Simulation summary

Task: estimate the r²SCAN result for tetragonal VZnGa2 [I-4m2, #119].
Answer: total spin moment 1.01 μB/formula unit

Task: estimate the r2SCAN+rVV10 result for orthorhombic DySBr [Pmmn, #59] (remark: 4f moments left out).
Answer: magnetic moment 0.00 μB/formula unit

Q: What does r²SCAN give for tetragonal SrAl2S4 [I422, #97]?
A: The net moment is 0.00 μB/formula unit.

Task: estimate the HSE result for monoclinic WMoTeSe3 [Pm, #6].
Answer: net magnetic moment 0.00 μB/formula unit

Q: What does r²SCAN give for orthorhombic Li4Cr2O5 [Fddd, #70]?
A: The total spin moment is 0.00 μB per formula unit.

Q: What does r2SCAN+rVV10 give for TlSb5S8 [Pc]?
A: The total magnetic moment per formula unit is 0.00 μB.

Task: estimate the rSCAN result for B20 CrGe (remark: other calculations of this phase find no net moment).
Answer: total spin moment 1.95 μB per formula unit

Task: estimate the r2SCAN+rVV10 result for orthorhombic Cs3InSb2 [Pnma, #62].
Answer: total spin moment 0.00 μB/formula unit

Q: What does LDA (VWN) give for cubic Mn2HgCd [Fm-3m, #225]?
A: The magnetic moment is 0.00 μB per formula unit.

Q: What does optB86b-vdW give for trigonal AlGeSe3 [P-31m, #162]?
A: The magnetic moment is 0.00 μB per formula unit.

Task: estimate the HSE result for orthorhombic LiU3O8 [Amm2, #38].
Answer: magnetic moment 0.00 μB/formula unit

Q: What does HSE give for monoclinic Zn3TeS2 [Cc, #9]?
A: The total magnetic moment per formula unit is 0.00 μB.

Q: What does r²SCAN give for tetragonal LaUO4 [I4_1/amd, #141]?
A: The total magnetic moment is 1.00 μB per formula unit.

Q: What does GGA-PBEsol give for hexagonal Cr2ZnN [P6_3/mmc, #194]?
A: The magnetic moment is 0.00 μB/formula unit.

Q: What does GGA-PBE give for hexagonal Cr3Co4N2 [P6_3/mmc, #194]?
A: The total magnetic moment per formula unit is 5.15 μB.

Q: What does r²SCAN give for rhombohedral Ti4Be2C5 [R-3m, #166]?
A: The net moment is 0.00 μB/formula unit.

Q: What does r²SCAN give for trigonal CaMg2N2 [P-3m1, #164]?
A: The magnetic moment is 0.00 μB per formula unit.

Task: estimate the r2SCAN+rVV10 result for rhombohedral Cs2AcTe2 [R-3m, #166].
Answer: magnetic moment 0.00 μB/formula unit

Q: What does r²SCAN give for orthorhombic BaMn2O3 [Immm, #71]?
A: The net moment is 0.00 μB/formula unit.

Q: What does r²SCAN give for rhombohedral Cs2Pt3PaO12 [R-3m, #166]?
A: The net magnetic moment is 3.66 μB per formula unit.

Task: estimate the PBEsol+U+SOC result for KGdSSe [R3m] (remark: other calculations of this phase find no net moment).
Answer: total spin moment 6.96 μB per formula unit

Q: What does GGA-PBEsol give for orthorhombic WNbCrN3 [Imm2, #44] (remark: another spin order may be lower)?
A: The net magnetic moment is 2.75 μB/formula unit.

Q: What does r2SCAN+rVV10 give for tetragonal Bi2O2Se [I4/mmm, #139]?
A: The total magnetic moment is 0.00 μB per formula unit.

Q: What does r²SCAN give for cubic Zr3Al3N [Fd-3m, #227]?
A: The total spin moment is 0.00 μB per formula unit.

Q: What does HSE give for rhombohedral TlLaO2 [R-3m, #166]?
A: The net magnetic moment is 0.00 μB/formula unit.

Task: estimate the r2SCAN+rVV10 result for orthorhombic RbI3 [Pnma, #62].
Answer: total magnetic moment 0.00 μB per formula unit

Task: estimate the LDA result for tetragonal Mn6SnGeC2 [P4/mmm, #123] (remark: another spin order may be lower).
Answer: magnetic moment per formula unit 5.85 μB

Q: What does rSCAN give for tetragonal Ag2CuRu [I-4m2, #119] (remark: another spin order may be lower)?
A: The total magnetic moment is 1.90 μB/formula unit.

Q: What does vdW-DF2 give for orthorhombic HfVN2 [Ama2, #40]?
A: The net moment is 0.41 μB/formula unit.

Task: estimate the PBE+U result for monoclinic Li3WCo4O8 [C2/m, #12] (remark: another spin order may be lower).
Answer: magnetic moment 1.01 μB/formula unit

Q: What does r²SCAN give for MgTiNiPt [F-43m]?
A: The total magnetic moment is 0.00 μB per formula unit.

Task: estimate the r2SCAN+rVV10 result for rhombohedral Pb4GeTe5 [R-3m, #166].
Answer: magnetic moment 0.00 μB/formula unit